- NbNi6Te2 [I4mm, no. 107]: DFT (r2SCAN) Re εr at 633 nm wavelength -0.47, imaginary permittivity ε″ at 633 nm 28
- Sr2IrPt3Sn4 [P-4m2]: DFT (r2SCAN) Re εr at 633 nm wavelength -8.9, imaginary permittivity ε″ at 633 nm 14
- YCu3Rh4O12 [Im-3, no. 204]: r2SCAN+U Re εr at 633 nm wavelength 15, imaginary permittivity ε″ at 633 nm 5.6
- La5YS6 [C2/m, no. 12]: DFT (r2SCAN) Re εr at 633 nm wavelength -3.4, imaginary permittivity ε″ at 633 nm 2.1
- MgZrIrPt [I-4m2, no. 119]: DFT (r2SCAN) Re εr at 633 nm wavelength -3.7, imaginary permittivity ε″ at 633 nm 19
- YPd9Al2 [P4/mmm]: DFT (r2SCAN) Re εr at 633 nm wavelength 0.15, imaginary permittivity ε″ at 633 nm 23
- ZrPd5Ge [P4/mmm]: DFT (r2SCAN) Re εr at 633 nm wavelength 11, imaginary permittivity ε″ at 633 nm 34
- ScPdSb [P63mc]: DFT (r2SCAN) Re εr at 633 nm wavelength 14, imaginary permittivity ε″ at 633 nm 16
- FeCoRhGa [F-43m, no. 216]: DFT (r2SCAN) Re εr at 633 nm wavelength 13, imaginary permittivity ε″ at 633 nm 40
- Ca2Sc2Si2O [I4/mmm, no. 139]: DFT (r2SCAN) Re εr at 633 nm wavelength 6.0, imaginary permittivity ε″ at 633 nm 11
- HfOsSi [P-62m, no. 189]: DFT (r2SCAN) Re εr at 633 nm wavelength 8.5, imaginary permittivity ε″ at 633 nm 11
- LiLa2Ni4Si3 [P-4m2]: DFT (r2SCAN) Re εr at 633 nm wavelength -2.9, imaginary permittivity ε″ at 633 nm 17
- Y2Ru2In3 [C2/m, no. 12]: DFT (r2SCAN) Re εr at 633 nm wavelength 1.6, imaginary permittivity ε″ at 633 nm 15
- Mg4RhIrSi2 [P-6m2, no. 187]: DFT (r2SCAN) Re εr at 633 nm wavelength 3.2, imaginary permittivity ε″ at 633 nm 11
- LaIrAs2 [Cmcm, no. 63]: DFT (r2SCAN) Re εr at 633 nm wavelength 4.9, imaginary permittivity ε″ at 633 nm 16
- Rh3Ir [Cmmm]: DFT (r2SCAN) Re εr at 633 nm wavelength -36, imaginary permittivity ε″ at 633 nm 37
- IrPt [R-3m]: DFT (r2SCAN) Re εr at 633 nm wavelength -26, imaginary permittivity ε″ at 633 nm 27
- NiPt2Se4 [Fd-3m, no. 227]: DFT (r2SCAN) Re εr at 633 nm wavelength -6.4, imaginary permittivity ε″ at 633 nm 24
- Ca2Pd2Cu [Fdd2, no. 43]: DFT (r2SCAN) Re εr at 633 nm wavelength -2.8, imaginary permittivity ε″ at 633 nm 11
- LaGaP [C2/m, no. 12]: r2SCAN+rVV10 Re εr at 633 nm wavelength 2.4, imaginary permittivity ε″ at 633 nm 5.3
- Ni2RhSe6 [C2/m, no. 12]: r2SCAN+rVV10 Re εr at 633 nm wavelength -6.5, imaginary permittivity ε″ at 633 nm 21
- NbV5Rh2 [P-4m2, no. 115]: DFT (r2SCAN) Re εr at 633 nm wavelength -13, imaginary permittivity ε″ at 633 nm 43
- RhPd6Zn5 [Cmmm, no. 65]: DFT (r2SCAN) Re εr at 633 nm wavelength -8.4, imaginary permittivity ε″ at 633 nm 20
- Ta2Ni3Rh3 [Pmmm, no. 47]: DFT (r2SCAN) Re εr at 633 nm wavelength 19, imaginary permittivity ε″ at 633 nm 40